Ni2FeSe2 [Ibam, No. 72] / r2SCAN meta-GGA / magnetic moment: 0.00 μB/formula unit
KNb3O8 [P2_1/m, No. 11] / r2SCAN+rVV10 / magnetic moment: 0.00 μB/formula unit